Simulation summary

compound; space group; method; result
monoclinic Rb₃AsO₃S; P2₁/m; r²SCAN; unit-cell volume (16 atoms) 366.6 Å³
trigonal CdMg₅Te₆; P3m1; r²SCAN; conventional cell volume (12 atoms) 407.6 Å³
SnHf3O8; P3m1; SevenNet-l3i5 (machine-learned potential); "unit cell volume 363.6 Å³; number of atoms in the cell 12"
orthorhombic Lu₃Pt₂Ga₉; Immm; r²SCAN; unit cell volume (Z = 2) 495.0 Å³
rhombohedral TiNbCo₄; R3m; PET-OMat-S (machine-learned potential); unit cell volume (hexagonal axes, 72 atoms) 895.6 Å³
rhombohedral In₄GeSe₈; R3m; HSEsol; "volume of the conventional unit cell (hexagonal axes) 1004 Å³; number of formula units Z 3"
monoclinic KOH; P2₁/c; PBE; "unit cell volume (12 atoms) 174.0 Å³; volume per atom 14.50 Å³"
tetragonal Mg₄ZnSe₅; I4̄m2; WC; "volume of the unit cell (20 atoms) 514.8 Å³; volume per atom 25.74 Å³"
monoclinic Ca₅Rh; C2/m; r²SCAN; conventional cell volume (12 atoms) 414.7 Å³
tetragonal Sr₂AuAg; P4/mmm; HSE06; conventional cell volume (4 atoms) 119.6 Å³
triclinic BaLa₃Y₂ScHfO₁₂; P1; r²SCAN; "volume of the conventional unit cell 292.4 Å³; number of formula units Z 1; volume per atom 14.62 Å³"
hexagonal Sc₂CuAgO₄; P6̄m2; r²SCAN; "unit cell volume 106.8 Å³; number of atoms in the cell 8"
ZrVCl6; P-31c; r2SCAN+D3; unit cell volume (Z = 2) 391.4 Å³
tetragonal AgAl₃; I4/mmm; r²SCAN; "conventional cell volume 132.0 Å³; number of atoms in the cell 8"
orthorhombic VTiO₄; Cmmm; PBE; "conventional cell volume 124.6 Å³; number of atoms in the cell 12; volume per atom 10.38 Å³"
orthorhombic Cu₅Sb₂; Ibam; r²SCAN; "cell volume 427.3 Å³; number of atoms in the cell 28; volume per atom 15.26 Å³"